At the PET-OMat-S (machine-learned potential) level, Zn2MgS3 (space group P3m1) shows a volume of 21.1 Å³ per atom.